{"formula": "BiAuSnTe3", "sg": "P21/m", "xc": "r²SCAN+rVV10 shifted to the HSE06 gap", "static refractive index n(0)": 4.76, "ε∞": 22.6, "n at 589 nm": 5.53, "Δn (long-wavelength limit)": 0.845, "optical anisotropy Δn (589 nm)": 0.791, "optical absorption edge at 1 μm⁻¹ (direct transitions only) [eV]": 1.20}
{"formula": "potassium sodium iron oxide (K₂Na₄Fe₂O₅)", "sg": "P4₂/mnm, #136", "xc": "r²SCAN+U shifted to the HSE06 gap", "static refractive index n(0)": 1.77, "ε∞": 3.13, "n at 589 nm": 1.84, "Δn (long-wavelength limit)": 0.017, "optical anisotropy Δn (589 nm)": 0.034, "Abbe value": 14}
{"formula": "C₁₁H₈FNO", "sg": "P-1, #2", "xc": "r²SCAN+rVV10 shifted to the HSE06 gap", "static refractive index n(0)": 1.86, "ε∞": 3.45, "n at 589 nm": 1.94, "Δn (long-wavelength limit)": 0.443, "optical anisotropy Δn (589 nm)": 0.549, "Abbe value": 12}
{"formula": "Po₂Se", "sg": "P6₃mc, #186", "xc": "r²SCAN+rVV10 shifted to the HSE06 gap", "static refractive index n(0)": 5.55, "ε∞": 30.9, "n at 589 nm": 6.73, "Δn (long-wavelength limit)": 0.036, "optical anisotropy Δn (589 nm)": 0.090, "optical absorption edge at 1 μm⁻¹ (direct transitions only) [eV]": 1.00}
{"formula": "potassium cobalt titanium selenide (KCoTiSe₃)", "sg": "P2₁/m, #11", "xc": "r²SCAN shifted to the HSE06 gap", "static refractive index n(0)": 3.24, "ε∞": 10.5, "n at 589 nm": 3.14, "Δn (long-wavelength limit)": 1.078, "optical anisotropy Δn (589 nm)": 0.667, "optical absorption edge at 1 μm⁻¹ (direct transitions only) [eV]": 0.94}
{"formula": "samarium chromium oxide (SmCrO₄)", "sg": "I4₁22, #98", "xc": "r²SCAN+U shifted to the HSE06 gap", "static refractive index n(0)": 2.13, "ε∞": 4.54, "n at 589 nm": 2.45, "Δn (long-wavelength limit)": 0.184, "optical anisotropy Δn (589 nm)": 0.233, "optical absorption edge at 1 μm⁻¹ (direct transitions only) [eV]": 2.28}
{"formula": "zinc iridium selenide (ZnIr₂Se₄)", "sg": "Fd-3m, #227", "xc": "r²SCAN shifted to the HSE06 gap", "static refractive index n(0)": 3.30, "ε∞": 10.9, "n at 589 nm": 4.19, "optical absorption edge at 1 μm⁻¹ (direct transitions only) [eV]": 1.81, "calculated onset–gap separation (E_onset − E_gap) [eV]": 0.18, "optical absorption edge at 10 μm⁻¹ (direct transitions only) [eV]": 2.15}
{"formula": "thortveitite-type Ge₂In₂O₇", "xc": "r²SCAN shifted to the HSE06 gap", "static refractive index n(0)": 1.82, "ε∞": 3.30, "n at 589 nm": 1.85, "Δn (long-wavelength limit)": 0.048, "optical anisotropy Δn (589 nm)": 0.051, "Abbe value": 36}